Within r²SCAN, orthorhombic CaSc2O4 [Pnma] is found to have a total spin moment of 0.00 μB/formula unit.
Within r²SCAN, TiMoMn2Si2 [Pmc21] is found to have a net moment m per formula unit of 4.15 μ_B.
Within PBEsol, hexagonal IrAl3 [P63/mmc] is found to have a magnetic moment of 0.00 μB per formula unit.
Within r²SCAN, orthorhombic CdMn2O4 [Imma] (remark: another spin order may be lower) is found to have a net magnetic moment of 2.00 μB per formula unit.
tetragonal BaY2ZnO5 [I4/mcm] was studied in r²SCAN, where its net magnetic moment equals 0.00 μB/formula unit.
Within r²SCAN, monoclinic Ho3Pt7Ge4 [C2/m] (remark: 4f moments left out) is found to have a magnetic moment of 0.00 μB/formula unit.
tetragonal Ca2FePbO6 [I4/m] was studied in LDA+SOC (remark: not the ground state), where its total magnetic moment equals 2.19 μB/formula unit.
Magnéli phase V5O9 [P-1] was studied in r²SCAN, where its net moment m per formula unit equals 7.0 μ_B.
LiZnIn [P-6m2] was studied in PBEsol, where its total magnetic moment equals 0.00 μB/formula unit.
rhombohedral Zn2Sn3Te5 [R3m] was studied in r2SCAN+rVV10, where its net moment per formula unit equals 0.00 μB.
tetragonal Ta2Ga5 [P4/mbm] was studied in r²SCAN, where its magnetic moment equals 0.00 μB/formula unit.
tetragonal KNiTe [P4/nmm] was studied in r2SCAN+rVV10 (remark: the magnetic order is undecided), where its magnetic moment equals 1.00 μB per formula unit.
Within r²SCAN, trigonal GaHfN [P3m1] is found to have a total magnetic moment of 0.00 μB per formula unit.
Within LAK, tetragonal MoSn2O6 [P42/mnm] (remark: other calculations of this phase find no net moment) is found to have a net magnetic moment of 2.00 μB per formula unit.
Within HSE06+D3, pyrite-type MnTe2 (remark: D3 may have made this false; in its own antiferromagnetic order) is found to have a net magnetic moment of 0.00 μB per formula unit.
monoclinic CuScTe2 [P2/m] was studied in HSE06+D3, where its total magnetic moment per formula unit equals 0.00 μB.
Within r²SCAN, tetragonal ScFe4Zn8 [I4/mmm] is found to have a magnetic moment per formula unit of 0.00 μB.
Within r²SCAN, Y3HfInAlSi4 [Pm] is found to have a net magnetic moment of 0.00 μB per formula unit.
Within HISS, monoclinic CrAlSe3 [P21/m] (remark: other calculations of this phase find no net moment) is found to have a magnetic moment per formula unit of 3.0 μB.
PuTa2Rh9 [P-3m1] was studied in HSE06 (remark: another spin order may be lower), where its net moment per formula unit equals 4.29 μB.
Within r2SCAN+D4, monoclinic SOCl2 [C2] is found to have a magnetic moment per formula unit of 0.00 μB.
Within r2SCAN+rVV10, K2PtC2 [P-3m1] is found to have a magnetic moment of 0.00 μB per formula unit.
Within r²SCAN, NaSbTeO6 [P-31c] is found to have a magnetic moment per formula unit of 0.00 μB.
Ca2RuBiO6 [C2/m] was studied in LDA (remark: another spin order may be lower), where its net magnetic moment equals 2.12 μB/formula unit.